DFT results

| formula | space group | system | method | remark | result |
|---|---|---|---|---|---|
| CaHfBi | P4/nmm | - | r2SCAN+rVV10 | - | plasma frequency 2.78 eV; rms Fermi velocity 5.34 ×10⁵ m/s; resistivity times mean free path 34.4 ×10⁻¹⁶ Ω m²; lowest plasma frequency 0.74 eV; highest plasma frequency 3.37 eV; resistivity times mean free path along best axis 23.4 ×10⁻¹⁶ Ω m² |
| RbSmMo2O8 | Pbcn | Ba on Rb's site | r2SCAN with HSE06 band edges | further charges may be stable; 4f levels left out | transition level above valence band (+1/0) 3.94 eV; transition level below conduction band (+1/0) 1.17 eV |
| Pt3Ge2(100) deposited on Au(110), coincidence cell 2 | - | - | r2SCAN+rVV10 | - | work of separation 2.37 J/m²; shortest distance across 2.57 Å; contact potential 0.0268 eV |
| AgCoP | P4/nmm | - | HSE06 | - | computed band gap 0.0 eV |
| VCrRuSi | F-43m | - | r2SCAN + SOC | - | spin magnetisation 0.23 T |
| PtSiS | Pca21 | at a temperature of 600 K | r2SCAN | - | frequency below which heat is carried (50%) 78 cm-1; frequency below which heat is carried (90%) 114 cm-1 |
| CaTi4O9 | P4/n | - | r2SCAN shifted to the HSE06 gap | - | refractive index at long wavelengths 2.02; electronic permittivity 4.09; refractive index at 589 nm 2.07; birefringence at long wavelengths 0.253; birefringence at 589 nm 0.266; Abbe number 33 |
| SrRu4Sn6 | I-42m | - | r2SCAN | - | states at the Fermi level 0.54 per eV per atom |
| tri-alpha-PbO2-type zinc tantalate | - | - | a search for hops corrected in HSE06 (with a learned potential, which alone relaxed some or all structures) | - | migration barrier for O by vacancies along the easiest path, by HSE06 1.47 eV |
| MgV3O8 | Cm | - | r2SCAN+U | - | formation energy -2.5 eV per atom |
| ThCu2Si2 | I4/mmm | - | r2SCAN + SOC | The undoped crystal's own electrons and holes change the coefficient by 10 μV/K or more up to 10²¹ per cm³ at 300 K, up to 10²¹ at 600 K and up to 10²¹ at 900 K, and the second set's often at heavier doping and lower temperature too. Those values, of which some even have their sign reversed, hang on the overlap, and on giving electrons and holes the same relaxation time. r2SCAN can close a real gap | undoped conductivity over relaxation time (300 K) 260 ×10¹⁸ per Ω m s; undoped conductivity over relaxation time (600 K) 270 ×10¹⁸ per Ω m s; undoped conductivity over relaxation time (900 K) 270 ×10¹⁸ per Ω m s |
| K2VBr2Cl4 | I4/m | - | HSE06 | - | sizes of the largest moments within atomic spheres (V) 0.96 μB |
| Sc2AuAl3 | R-3m | - | PBEsol | - | formation energy -0.6 eV per atom |
| InGa5P2As4 | P3m1 | - | r2SCAN | - | lattice constant a 3.991 Å; lattice constant c 19.83 Å; density 5.009 g/cm³; mean distance to the nearest neighbour 2.430 Å |
| TaAu5 | C2/m | - | EAM (force field) | doubtful: it relaxed to a cell whose proportions differ from the given one's by over 8% | volume 17 Å³ per atom |
| Ag2AsS2 | Pc | - | r2SCAN | - | mean Bader basin volume (Ag) 20.4 Å³; mean Bader basin volume (As) 20.2 Å³; mean Bader basin volume (S) 23.2 Å³ |
| Li5PaSe5 | C2/m | - | r2SCAN shifted to the HSE06 gap | - | computed onset above band gap 0.02 eV; onset of direct absorption at 10 per μm 2.54 eV; direct absorption at 589 nm 0.00 per μm; efficiency of an ideal solar cell 0.5 μm thick by direct absorption 13.1 % |
| In2Ga4AsP3BiSb | C2 | - | PBEsol | - | volume 25 Å³ per atom |
| Sr6Se5S | C2/m | hole transport | HSE06 + SOC | - | Seebeck coefficient at 900 K (doping 1e+18 per cm³) 657 μV/K; Seebeck coefficient at 900 K (doping 1e+19 per cm³) 459 μV/K; Seebeck coefficient at 900 K (doping 1e+20 per cm³) 266 μV/K; Seebeck coefficient at 900 K (doping 1e+21 per cm³) 110 μV/K |
| CuGa5S8 | C2 | - | r2SCAN | signs depend on the cell's orientation | second-harmonic coefficient (d16) 16.2 pm/V; second-harmonic coefficient (d23) -15.5 pm/V; second-harmonic coefficient (d22) 5.25 pm/V; second-harmonic coefficient (d14) 5.12 pm/V |
| CaSn2 | C2/m | - | r2SCAN+rVV10 | - | density 5.75 g/cm³; energy above competing phases 98 meV/atom; cohesive energy 3.49 eV/atom; states at Fermi level 0.42 per eV per atom |
| IrPdZnGa | F-43m | - | r2SCAN | - | interband ε2 (3 eV) 9.6; interband ε2 (5 eV) 5.5 |
| Na2SrLaF8 | I-4m2 | - | r2SCAN | - | formation energy -3.5 eV per atom |
| CaTaO2N | P21/c | - | r2SCAN shifted to the HSE06 gap | - | computed onset above band gap 0.12 eV; onset of direct absorption at 10 per μm 3.00 eV; direct absorption at 589 nm 0.00 per μm; efficiency of an ideal solar cell 0.5 μm thick by direct absorption 11.6 % |